r²SCAN predicts that PtP2O7 in P21/c (at 600 K) has an ω at 50% κ<sub>ph</sub> accumulation (100 nm grains) of 59 cm^-1 and an ω at 90% κ<sub>ph</sub> accumulation (100 nm grains) of 174 cm^-1.
r²SCAN gives MgSiO3 in Pbcn (at 600 K) an ω at 50% κ<sub>ph</sub> accumulation (100 nm grains) of 138 cm^-1 and an ω at 90% κ<sub>ph</sub> accumulation (100 nm grains) of 513 cm^-1.
r²SCAN gives monoclinic Sr<sub>2</sub>BiScO<sub>6</sub> in P2<sub>1</sub>/c (at 300 kelvin) an ω at 50% κ<sub>ph</sub> accumulation (100 nm grains) of 63 cm^-1 and an ω at 90% κ<sub>ph</sub> accumulation (100 nm grains) of 239 cm^-1.
r²SCAN predicts that hexagonal ZnMoN<sub>2</sub> in P6<sub>3</sub>mc (at 300 kelvin) has an ω at 50% κ<sub>ph</sub> accumulation (100 nm grains) of 165 cm^-1 and an ω at 90% κ<sub>ph</sub> accumulation (100 nm grains) of 274 cm^-1.
r²SCAN predicts that double perovskite Sr<sub>2</sub>TbRuO<sub>6</sub> (at 600 kelvin) has an ω at 50% κ<sub>ph</sub> accumulation (100 nm grains) of 62 cm^-1 and an ω at 90% κ<sub>ph</sub> accumulation (100 nm grains) of 207 cm^-1.
r2SCAN+rVV10 gives tetragonal AlPSe<sub>4</sub> in P-42c (at 300 kelvin) an ω at 50% κ<sub>ph</sub> accumulation (100 nm grains) of 100 cm^-1 and an ω at 90% κ<sub>ph</sub> accumulation (100 nm grains) of 381 cm^-1.
r²SCAN gives orthorhombic BaGa<sub>2</sub>O<sub>4</sub> (barium gallate) in Cmc2<sub>1</sub> (at 300 kelvin) an ω at 50% κ<sub>ph</sub> accumulation (100 nm grains) of 48 cm^-1 and an ω at 90% κ<sub>ph</sub> accumulation (100 nm grains) of 197 cm^-1.
r²SCAN predicts that monoclinic KLaP<sub>4</sub>O<sub>12</sub> (potassium lanthanum tetraphosphate) in P2<sub>1</sub> (at 300 kelvin) has an ω at 50% κ<sub>ph</sub> accumulation (100 nm grains) of 45 cm^-1 and an ω at 90% κ<sub>ph</sub> accumulation (100 nm grains) of 484 cm^-1.